Simulation summary

Crystal, Symmetry, Functional, S_vib at 50 K [J/(mol K)], S_vib at 100 K [J/(mol K)], S_vib at 200 K [J/(mol K)], S_vib at 298 K [J/(mol K)], S_vib at 600 K [J/(mol K)], S_vib at 1000 K [J/(mol K)], measured
tantalum(IV) chloride (TaCl4), C2/m, r²SCAN+rVV10, 21.5, 57.5, 118.5, 162.5, 245.5, 308.0, "standard entropy 192.5 J/(mol K) (monoclinic, 298 K)"
hexagonal antiperovskite Ba3SbN, P63/mmc, r²SCAN+rVV10, 47.0, 103.5, 176.5, 223.0, 308.0, 371.5, -
Zr5Pt3, P63/mcm, r²SCAN, 51.2, 138.4, 258.4, 334.4, 471.2, 572.8, -
Cu2GaAlS4, I-42m, r²SCAN, 21.6, 68.8, 156.0, 222.4, 352.8, 452.0, -